DFT results

At the r2SCAN meta-GGA level, CaMg6O(AsO4)4 [R-3m] shows a cell volume (hexagonal axes) of 956.8 Å³ and a number of formula units Z of 3.

According to r²SCAN+U, FeO (iron oxide) [I4_1/acd] has a cell volume of 385.6 Å³ and a number of formula units Z of 16.

At the DFT-LDA level, PtMn3 [Pm-3m] (remark: not the ground state; doubtful) shows a cell volume (Z = 1) of 45.22 Å³.

According to r2SCAN meta-GGA, layered LiMoO2 [R-3m] has a cell volume (hexagonal axes) of 106.7 Å³ and a number of atoms in the cell of 12.

According to PET-OMat-S (machine-learned potential), CdSiBi2 [I-42d] has a cell volume of 562.6 Å³, a number of atoms in the cell of 16 and a volume per atom of 35.16 Å³.

According to HISS, the Ru-Pt-Ni compound Ru6PtNi2 [P-3m1] has a cell volume of 115.7 Å³ and a number of formula units Z of 1.

At the r2SCAN meta-GGA level, SrAgAs (strontium silver arsenide) [P6_3/mmc] shows a cell volume of 149.7 Å³ and a number of atoms in the cell of 6.

At the MACE-MPA-0 (machine-learned potential) level, SrCaMg4As2P2 [Cmmm] shows a cell volume of 468.5 Å³, a number of formula units Z of 2 and a volume per atom of 23.43 Å³.

At the DFT-LDA level, Ga2InAl2N5 (gallium indium aluminum nitride) [R3m] shows a cell volume (hexagonal axes, 30 atoms) of 281.2 Å³.

According to mBEEF, V4Ir6AlIn [I4/mmm] has a cell volume of 331.5 Å³ and a number of atoms in the cell of 24.

According to DFT (PBE), Zn5CdS6 (zinc cadmium sulfide) [P31m] has a cell volume (12 atoms) of 253.0 Å³ and a volume per atom of 21.08 Å³.

According to PET-OMat-S (machine-learned potential), MoTe2 (molybdenum telluride) [Pnnm] has a cell volume (6 atoms) of 146.1 Å³.

According to r2SCAN meta-GGA, HfRu2Si2 [I4/mmm] has a cell volume of 153.3 Å³ and a number of formula units Z of 2.

At the DFT (PBEsol) level, Ni2P [P-62m] shows a cell volume (Z = 3) of 96.93 Å³.

According to r2SCAN meta-GGA, CaMnNbN3 (calcium manganese niobium nitride) [Cc] has a cell volume (Z = 4) of 351.4 Å³.

At the r2SCAN meta-GGA level, Y3Ag4Si4 (yttrium silver silicide) [Immm] shows a cell volume (22 atoms) of 436.3 Å³ and a volume per atom of 19.83 Å³.